First-principles data

A copper-for-niobium substitution in layered LiNbO$_2$ (site fraction 1/8) was studied in rev-vdW-DF2 (remark: doubtful: it includes the strain energy of another functional's geometry), where its substitution energy E$_{sub}$ equals 4.8 eV.
Ga substituting for Au (4-fold site) in Ni3Au3Te8 in R-3m (1 in 6) was studied in DFT (r2SCAN), where its substitution energy E$_{sub}$ equals -0.2 eV.
A cobalt-for-iron substitution (site 3 of 3) in Fe$_3$PdNi$_4$ in Pmma (site fraction 1/12) was studied in PET-OMat-S (machine-learned potential), where its substitution energy E$_{sub}$ equals 0.2 eV.
Within r²SCAN+D3(BJ), Au substituting for Cd (next to 4 S) in Mg2Cd3S4Te in I-4m2 (1 in 15) (remark: doubtful: it includes the strain energy of another functional's geometry) is found to have a substitution energy E$_{sub}$ of 2.8 eV.
A beryllium-for-magnesium substitution in MgSiO$_3$ post-perovskite (site fraction 1/6) was studied in DFT (r2SCAN), where its substitution energy E$_{sub}$ equals 1.1 eV.
A bromine-for-selenium substitution in a sheet of Pd$_2$Te$_2$SeS (site fraction 1/4) was studied in r²SCAN+D3(BJ), where its substitution energy E$_{sub}$ equals -0.1 eV.
Within hybrid DFT (HSE06), an indium-for-bismuth substitution in Y$_2$BiO$_2$ in I4/mmm (site fraction 1/5) is found to have a substitution energy E$_{sub}$ of 1.1 eV.
B substituting for C (next to 3 Hf and 3 Zr) in Hf3Zr2C2N3 in Cm (1 in 6) was studied in PET-OMAD-S (machine-learned potential), where its substitution energy E$_{sub}$ equals 1.1 eV.
Within PET-OMAD-S (machine-learned potential), Ru substituting for In in rock-salt InAs in Fm-3m (1 in 16) is found to have a substitution energy E$_{sub}$ of 0.3 eV.
Within DFT-LDA, a sulfur-for-antimony substitution in In$_2$Al$_2$As$_3$Sb in P3m1 (site fraction 1/4) (remark: doubtful: it includes the strain energy of another functional's geometry) is found to have a substitution energy E$_{sub}$ of -0.6 eV.
An aluminum-for-tin substitution (next to 6 Se) in Sn$_2$Ge$_3$SSe$_4$ in Cm (site fraction 1/6) was studied in hybrid DFT (HSE06) (remark: doubtful: it includes the strain energy of another functional's geometry), where its substitution energy E$_{sub}$ equals -0.1 eV.
Co substituting for Si in HfWSi in Pnma (1 in 8) was studied in MACE-MPA-0 (machine-learned potential), where its substitution energy E$_{sub}$ equals 1.6 eV.
Within DFT (r2SCAN), a sodium-for-zirconium substitution in ordered Zr$_{0.5}$Ti$_{0.5}$Au$_3$ in C2/m (site fraction 1/4) is found to have a substitution energy E$_{sub}$ of 1.2 eV.
N substituting for C in Mn2ZnC in R-3m (1 in 7) was studied in hybrid DFT (HSE06) (remark: doubtful), where its substitution energy E$_{sub}$ equals -0.7 eV.
Within WC, a selenium-for-tellurium substitution (site 6 of 6) in Cd$_2$ZnTe$_3$ in P1 (site fraction 1/12) (remark: doubtful: it includes the strain energy of another functional's geometry) is found to have a substitution energy E$_{sub}$ of -0.5 eV.
Within PET-OMat-S (machine-learned potential), a zinc-for-germanium substitution (site 2 of 2) in Ag$_4$CdGe$_2$S$_7$ in Cc (site fraction 1/4) is found to have a substitution energy E$_{sub}$ of 0.5 eV.
Se substituting for Te (next to 3 Mo) in WMoTe4 in P-6m2 (1 in 16) was studied in rev-vdW-DF2, where its substitution energy E$_{sub}$ equals -0.6 eV.
W substituting for Zr (8-fold site) in Zr5MnSb3 in P63/mcm (1 in 20) was studied in hybrid DFT (HSE06) (remark: doubtful), where its substitution energy E$_{sub}$ equals 2.7 eV.
A tin-for-aluminum substitution in Ti$_3$AlC in R$\bar{3}$m (site fraction 1/7) was studied in hybrid DFT (HSE06), where its substitution energy E$_{sub}$ equals 0.1 eV.
Within PBEsol+D3(BJ), Ba substituting for Cs (site 2 of 2) in Cs3As2Cl9 in P-3m1 (1 in 6) (remark: doubtful: it includes the strain energy of another functional's geometry) is found to have a substitution energy E$_{sub}$ of -0.3 eV.
An arsenic-for-germanium substitution (site 2 of 7) in SnGe$_{11}$ in R3 (site fraction 1/44) was studied in r²SCAN+D3(BJ), where its substitution energy E$_{sub}$ equals 0.6 eV.
Within vdW-DF3-opt1, Se substituting for P (4-fold site) in SrRh4P3 in P4/mmm (1 in 12) is found to have a substitution energy E$_{sub}$ of 0.7 eV.
Within DFT-LDA, a bismuth-for-antimony substitution (next to 2 Y and 4 Zr) in Y$_2$ZrSb$_3$ in I4/mmm (site fraction 1/15) (remark: doubtful: it includes the strain energy of another functional's geometry) is found to have a substitution energy E$_{sub}$ of 0.4 eV.
A sulfur-for-chlorine substitution (next to 1 Mg and 2 Mn) in a sheet of Mg$_2$MnCl$_6$ (site fraction 1/18) was studied in SevenNet-l3i5 (machine-learned potential), where its substitution energy E$_{sub}$ equals 1.7 eV.